First-principles data

BaMg2InGa (space group I4mm); PET-MAD-S 1.6 (machine-learned potential); unit-cell volume: 278.3 Å³; number of formula units Z: 2
Ag-Cu-Ni-Sn compound Ag$_3$CuNi$_2$Sn$_2$ (space group Amm2); r²SCAN; unit-cell volume: 254.9 Å³; number of formula units Z: 2; volume per atom: 15.93 Å³
CuO (copper oxide) (space group R3m); GGA-PBEsol; unit-cell volume (hexagonal axes): 198.8 Å³; number of atoms in the cell: 18
CaMgTa$_2$N$_4$ (calcium magnesium tantalum nitride) (space group I-4m2); GGA-PBE; unit-cell volume (16 atoms): 179.0 Å³
Zr-Zn-In compound Zr$_6$ZnIn (space group Pm-3); r²SCAN; unit-cell volume: 172.7 Å³; number of formula units Z: 1
Zn$_2$HgS$_3$ (zinc mercury sulfide) (space group P3m1); GGA-PBEsol; unit-cell volume: 254.3 Å³; number of formula units Z: 2; volume per atom: 21.19 Å³
RbCuAg2Se2 (space group C2/m); HISS+SOC; unit-cell volume (Z = 2): 378.5 Å³
3C-AlN; revTPSS; unit-cell volume (8 atoms): 84.24 Å³; volume per atom: 10.53 Å³
LiGeBiSe$_3$ (space group P3m1); rev-vdW-DF2; unit-cell volume: 146.5 Å³; number of formula units Z: 1; volume per atom: 24.42 Å³
Ti3Ga2O (space group P4132); r²SCAN; unit-cell volume: 317.8 Å³; number of atoms in the cell: 24; volume per atom: 13.24 Å³
Ti$_3$WO$_8$ (titanium tungsten oxide) (space group P2); r²SCAN; unit-cell volume (Z = 1): 127.2 Å³
Ga$_4$N$_2$AsSb (space group P3m1); LAK; unit-cell volume (8 atoms): 151.8 Å³
chalcopyrite BeGeAs$_2$; HSE; unit-cell volume (Z = 4): 315.5 Å³
Fe-Mn-Co-Al compound Fe$_2$MnCo$_5$Al$_4$ (space group I4/mmm); GGA-PBEsol; unit-cell volume (Z = 2): 272.8 Å³
TaNi2 (space group I4/mmm); r²SCAN; unit-cell volume: 77.57 Å³; number of formula units Z: 2; volume per atom: 12.93 Å³
NaMnF3 (space group Fdd2); r2SCAN+U; unit-cell volume (Z = 16): 1142 Å³
Ag$_3$Cd$_2$Cl$_8$ (silver cadmium chloride) (space group C2/m); r2SCAN+rVV10; unit-cell volume: 623.2 Å³; number of atoms in the cell: 26
ordered HgTe$_{0.25}$Se$_{0.75}$ (space group P-43m); GGA-PBEsol; unit-cell volume (8 atoms): 243.1 Å³
Rb2K2PdH4 (space group I4/mmm); r2SCAN+rVV10; unit-cell volume: 409.3 Å³; number of formula units Z: 2
CaHfPb$_2$O$_6$ (calcium hafnium lead oxide) (space group F-43m); AM05; unit-cell volume: 574.6 Å³; number of formula units Z: 4
ordered NaSe$_{0.5}$S$_{0.5}$ (space group P6$_3$mc); SevenNet-0 (machine-learned potential); unit-cell volume (8 atoms): 195.6 Å³
ZrFe$_3$CoP$_2$ (zirconium iron cobalt phosphide) (space group Pmn2$_1$); r²SCAN; unit-cell volume (Z = 2): 176.7 Å³
HfNbN$_2$ (hafnium niobium nitride) (space group P-3m1); AM05; unit-cell volume (Z = 2): 86.47 Å³
Gd-Co-Sn compound Gd$_2$CoSn$_4$ (space group Amm2); r²SCAN; unit-cell volume: 338.0 Å³; number of atoms in the cell: 14